Computed values

interface of AlₓGa₁₋ₓAs (x = 0.25) with AlAs₁₋ₓSbₓ (x = 0.1875), strained to GaAs (001) / HSE06+SOC / band offset CBM(second layer) − CBM(first layer): -0.127 eV / band offset VBM(first layer) − VBM(second layer): 0.039 eV / calculated bandgap of the first layer: 1.623 eV / calculated bandgap of the second layer: 1.535 eV
interface of AlP₁₋ₓSbₓ (x = 0.1875) with AlAs₀.₃₇₅P₀.₅₆₂₅Sb₀.₀₆₂₅, strained to GaAs (110) / HSE06+SOC / band offset CBM(second layer) − CBM(first layer): 0.081 eV / band offset VBM(first layer) − VBM(second layer): 0.182 eV / calculated bandgap of the first layer: 1.595 eV / calculated bandgap of the second layer: 1.858 eV
interface of In₀.₇₅Al₀.₁₈₇₅Ga₀.₀₆₂₅P with In₀.₉₃₇₅Ga₀.₀₆₂₅As₀.₅₆₂₅P₀.₄₃₇₅, strained to InP (001) / HSE06+SOC / band offset CBM(second layer) − CBM(first layer): -0.499 eV / band offset VBM(first layer) − VBM(second layer): -0.359 eV / calculated bandgap of the first layer: 1.636 eV / calculated bandgap of the second layer: 0.778 eV
interface of Si₁₋ₓGeₓ (x = 0.96875) with Si₁₋ₓGeₓ (x = 0.125), strained to Si (001) / HSE06+SOC / band offset CBM(second layer) − CBM(first layer): -0.344 eV / band offset VBM(first layer) − VBM(second layer): 0.883 eV / calculated bandgap of the first layer: 0.483 eV / calculated bandgap of the second layer: 1.022 eV
interface of In₀.₅₆₂₅Ga₀.₄₃₇₅As₀.₀₆₂₅P₀.₉₃₇₅ with InₓGa₁₋ₓAs (x = 0.625), strained to InP (001) / HSE06+SOC / band offset CBM(second layer) − CBM(first layer): -0.503 eV / band offset VBM(first layer) − VBM(second layer): -0.284 eV / calculated bandgap of the first layer: 1.322 eV / calculated bandgap of the second layer: 0.536 eV
interface of InₓGa₁₋ₓAs (x = 0.8125) with InₓAl₁₋ₓAs (x = 0.75), strained to In₀.₆₂₅Al₀.₃₇₅As (001) / HSE06+SOC / band offset CBM(second layer) − CBM(first layer): 0.303 eV / band offset VBM(first layer) − VBM(second layer): 0.151 eV / calculated bandgap of the first layer: 0.412 eV / calculated bandgap of the second layer: 0.866 eV